[r²SCAN] Ba3Zn3Bi (P63/m): reflectance (450 nm) = 50 %, reflectance (550 nm) = 44 %, reflectance (633 nm) = 44 %, reflectance (650 nm) = 45 %
[r²SCAN] In1 Mg3 (Pmmm): reflectance (450 nm) = 87 %, reflectance (550 nm) = 86 %, reflectance (633 nm) = 86 %, reflectance (650 nm) = 86 %
[r²SCAN] Ag6 Zn7 (R-3m): reflectance (450 nm) = 70 %, reflectance (550 nm) = 69 %, reflectance (633 nm) = 71 %, reflectance (650 nm) = 71 %
[r²SCAN] Ca1 Cd1 Pb1 (P-62m): reflectance (450 nm) = 58 %, reflectance (550 nm) = 60 %, reflectance (633 nm) = 62 %, reflectance (650 nm) = 62 %
[r²SCAN] Fe13Si3 (Pm-3m): reflectance (450 nm) = 53 %, reflectance (550 nm) = 57 %, reflectance (633 nm) = 59 %, reflectance (650 nm) = 58 %
[r²SCAN] Cr1 Hf1 Mn1 (Imma): reflectance (450 nm) = 54 %, reflectance (550 nm) = 54 %, reflectance (633 nm) = 54 %, reflectance (650 nm) = 54 %
[r²SCAN] Au2 Mg1 Sc2 (P4/mbm): reflectance (450 nm) = 55 %, reflectance (550 nm) = 59 %, reflectance (633 nm) = 58 %, reflectance (650 nm) = 59 %
[r²SCAN] Br1 C1 Pr2 (P63/mmc): reflectance (450 nm) = 30 %, reflectance (550 nm) = 29 %, reflectance (633 nm) = 28 %, reflectance (650 nm) = 27 %
[r²SCAN] As1 Pd1 Sm1 (P63mc): reflectance (450 nm) = 39 %, reflectance (550 nm) = 51 %, reflectance (633 nm) = 53 %, reflectance (650 nm) = 54 %
[r²SCAN] Au1 P2 Sc6 Se3 (C2/m): reflectance (450 nm) = 30 %, reflectance (550 nm) = 27 %, reflectance (633 nm) = 32 %, reflectance (650 nm) = 34 %
[r²SCAN] ordered Hf0.2Ti0.8Mn (P4/mmm): reflectance (450 nm) = 44 %, reflectance (550 nm) = 41 %, reflectance (633 nm) = 44 %, reflectance (650 nm) = 45 %
[r²SCAN] Au4 Ba1 Ca2 Sr1 (R-3m): reflectance (450 nm) = 32 %, reflectance (550 nm) = 49 %, reflectance (633 nm) = 61 %, reflectance (650 nm) = 64 %
[r²SCAN] Ba1 Ga1 Pd1 Pt1 (R3m): reflectance (450 nm) = 43 %, reflectance (550 nm) = 47 %, reflectance (633 nm) = 53 %, reflectance (650 nm) = 54 %
[r²SCAN] N3 Zr4 (I4/mmm): reflectance (450 nm) = 55 %, reflectance (550 nm) = 52 %, reflectance (633 nm) = 57 %, reflectance (650 nm) = 58 %
[r²SCAN] C1 Fe6 W6 (Fd-3m): reflectance (450 nm) = 54 %, reflectance (550 nm) = 58 %, reflectance (633 nm) = 61 %, reflectance (650 nm) = 61 %
[r²SCAN] ordered MgZr0.5Ti0.5 (P4mm): reflectance (450 nm) = 65 %, reflectance (550 nm) = 63 %, reflectance (633 nm) = 63 %, reflectance (650 nm) = 63 %